DFT results

We ran r²SCAN on SnInZr4C2 (P-6m2) and found that its energy above hull is 0.0 meV/atom, its cohesive energy is 6.32 eV/atom, its states at Fermi level is 0.33 per eV per atom, its unenhanced Sommerfeld coefficient is 6.16 mJ/(mol K²), its density is 7.08 g/cm³ and its formation energy with spin-orbit coupling is -0.861 eV/atom.

When SrSb2O4 (C2/m) is calculated with r²SCAN+rVV10, the isochoric heat capacity (50 K) is 35.0 J/(mol K), the isochoric heat capacity (100 K) is 75.6 J/(mol K), the isochoric heat capacity (200 K) is 121.1 J/(mol K), the isochoric heat capacity (298 K) is 142.8 J/(mol K), the isochoric heat capacity (600 K) is 164.5 J/(mol K) and the isochoric heat capacity (1000 K) is 170.8 J/(mol K).